| Crystal | Symmetry | Functional | Cell volume V [Å³] | Number of formula units Z |
|---|---|---|---|---|
| Ca3ErO4 | Pm-3m | r2SCAN | 107.4 | 1 |